Computed values

Calculations on ScInTe3 (Cmc21) with a photodiode's simulation (drift-diffusion, with HSE06's gap and carriers and r2SCAN+rVV10's spectrum) yield a bandwidth (BW) as a photodiode of 16.92 GHz, a bandwidth-efficiency product of 7.28 GHz, a J_sat of 6836.7 A/cm² and a QE at 850 nm of 43 %.